First-principles data

crystal	symmetry	case	method	remark	result	measured
(100) Bi2O12PdSe4 surface	P2_1/c	terminated by O over BiO, from the bulk band edges	DFT (r2SCAN)	-	surface IP 6.63 eV	-
MgNiMnO(PO4)2	Pnma	-	r²SCAN+U	-	energy above the convex hull 55 meV per atom; theoretical density 3.76 g cm⁻³	-
MgSc2Y3	P4/mmm	-	DFT (r2SCAN)	-	per-atom electron population of the occupied Y(4d) states 2.3; centre of gravity of the occupied Y 4d states with respect to the Fermi energy -1.05 eV; per-atom electron population of the occupied Sc(3d) states 1.7; centre of gravity of the occupied Sc 3d states with respect to the Fermi energy -0.81 eV	-
As2ClLuO4	P4/mmm	-	r²SCANh+SOC	-	calculated direct gap Eg,dir 2.306 eV	-
Cl4H13N5O2RuZn	Cmc2_1	-	r²SCAN+rVV10	-	dNN(O–H) 0.97 Å; dNN(N–H) 1.02 Å; dNN(O–N) 1.15 Å; dNN(Ru–N) 1.74 Å; dNN(Zn–Cl) 2.25 Å	-
Cs2PtI6	Fm-3m	holes	r²SCAN + spin-orbit coupling	The undoped crystal's own electrons and holes change the coefficient by 10 μV/K or more up to 10¹⁹ per cm³ at 600 K and up to 10²⁰ at 900 K, and the second set's often at heavier doping and lower temperature too. Those values, of which some even have their sign reversed, hang on the gap, and on giving electrons and holes the same relaxation time. r2SCAN usually makes a gap too narrow. HSE06 gives these bands a gap of 1.04 eV	(S²σ/τ)_max at T = 300 K 13 ×10¹⁰ W/(m K² s); (S²σ/τ)_max at T = 600 K 33 ×10¹⁰ W/(m K² s); (S²σ/τ)_max at T = 900 K 43 ×10¹⁰ W/(m K² s)	-
NaScBi2O6	R3	-	r²SCAN+D3(BJ)	-	E_form -1.94 eV per atom	-
AgAlTe2	Amm2	-	DFT (r2SCAN)	-	E_form -0.33 eV per atom	-
(10-11) BaS3Zr surface	P6_3/mmc	-	r²SCAN+U	perhaps lowered by a distortion	surface energy 0.57 J/m2	-
Ba2Y0.25Tm0.75RuO6	Fm-3m	statistically disordered mixed crystal	DFT (r2SCAN)	-	average absolute on-site spin moment within ruthenium atomic spheres, with 4f moments left out 1.56 Bohr magnetons; average absolute on-site spin moment within oxygen atomic spheres, with 4f moments left out 0.11 Bohr magnetons	-
Na2O7Si3	P2_1/c	-	DFT (r2SCAN)	-	C11 130 GPa; C12 25.6 GPa; C13 42.7 GPa; C22 90.0 GPa; C23 35.1 GPa; C33 91.0 GPa	-
C2N2Ti3V	Cmmm	-	DFT (PBEsol)	-	B0 299 GPa	-
(100) GdScSi surface	I4/mmm	4.2 Å thick film	DFT (PBEsol)	-	N(E) within ~0.2 eV of EF 1.634 states/eV per atom; spin polarization near the Fermi level -16.54 %; maximum local spin moment 7.149 Bohr magnetons	-
Al4CoIr2La	R-3m	-	DFT (r2SCAN)	-	C11 262 GPa; C12 92.1 GPa; C13 63.2 GPa; C33 170 GPa; C44 67.6 GPa; C14 -26.4 GPa	-
AlNb2	Fmmm	-	DFT (r2SCAN)	-	electron-phonon resistivity at 300 K 20.9 uOhm cm	AlNb2 (P42/mnm): resistivity = 135 μΩ cm (293 K)
C8H5F	P2_1/c	-	r²SCAN+rVV10	-	electric field gradient Vzz at F 26.9 ×10²¹ V/m²; EFG asymmetry parameter η at the F site 0.19	-